Computed values

ordered K0.5Na0.5CaCl3 (R3) was studied in DFT (r2SCAN), where its ρ equals 2.09 g/cm3, its E_compound − E_competing phases equals 19 meV atom⁻¹ and its cohesive energy equals 3.90 eV/atom.

Within DFT (r2SCAN), silver(III) fluoride (AgF3) (P6122) is found to have a ρ of 4.85 g/cm3, an E_compound − E_competing phases of -32 meV atom⁻¹ and a cohesive energy of 2.53 eV/atom.

Within DFT (r2SCAN), Cu4HfS4 (P-43m) is found to have a ρ of 5.69 g/cm3, an E_compound − E_competing phases of 66 meV atom⁻¹ and a cohesive energy of 4.44 eV/atom.

Within DFT (r2SCAN), BC3U3 (Cmcm) is found to have a ρ of 12.70 g/cm3, a cohesive energy of 6.84 eV/atom and a total DOS at the Fermi energy of 0.77 per eV per atom.

BaBiPo8 (I4mm) was studied in r2SCAN+rVV10, where its ρ equals 8.72 g/cm3, its cohesive energy equals 2.75 eV/atom and its total DOS at the Fermi energy equals 0.395 per eV per atom.

B33 HfNi (Cmcm) was studied in DFT (r2SCAN), where its ρ equals 12.32 g/cm3, its cohesive energy equals 6.01 eV/atom and its total DOS at the Fermi energy equals 0.561 per eV per atom.

Al2BaRh2 (I4/mmm) was studied in DFT-PBEsol, where its ρ equals 6.78 g/cm3 and its total DOS at the Fermi energy equals 0.52 per eV per atom.

Pt3Sb4Zr3 (I-43d) was studied in DFT (r2SCAN), where its ρ equals 10.60 g/cm3 and its cohesive energy equals 5.34 eV/atom.

Measurements on Li5AlO4 (phase not stated) find a density of 2.22 g/cm³. pentalithium aluminate (Li5AlO4) (Pmmn) was studied in DFT (r2SCAN), where its ρ equals 2.27 g/cm3, its E_compound − E_competing phases equals 5 meV atom⁻¹ and its cohesive energy equals 4.67 eV/atom.

F6SnTi (Fm-3m) was studied in DFT (r2SCAN), where its ρ equals 3.01 g/cm3 and its cohesive energy equals 4.81 eV/atom.

I2OSi (P21) was studied in DFT-PBE, where its ρ equals 2.87 g/cm3, its E_compound − E_competing phases equals 43 meV atom⁻¹ and its cohesive energy equals 3.82 eV/atom.

Within DFT (r2SCAN), C4OsSc3 (Immm) is found to have a ρ of 6.72 g/cm3, an E_compound − E_competing phases of 2 meV atom⁻¹, a cohesive energy of 6.88 eV/atom and a total DOS at the Fermi energy of 0.29 per eV per atom.

Within vdW-DF-cx, HNbSe2 (R3m) is found to have a ρ of 6.33 g/cm3 and an E_compound − E_competing phases of -59 meV atom⁻¹.

O28Rb6V11 (Cm) was studied in r2SCAN+U, where its ρ equals 3.65 g/cm3 and its E_compound − E_competing phases equals 43 meV atom⁻¹.

As2MnMo (P63/mmc) was studied in DFT (r2SCAN), where its ρ equals 7.36 g/cm3, its E_compound − E_competing phases equals 29 meV atom⁻¹, its cohesive energy equals 4.00 eV/atom and its total DOS at the Fermi energy equals 0.13 per eV per atom.

Pd2TiZn (P63/mmc) was studied in DFT (r2SCAN), where its ρ equals 8.61 g/cm3, its cohesive energy equals 4.07 eV/atom and its total DOS at the Fermi energy equals 0.685 per eV per atom.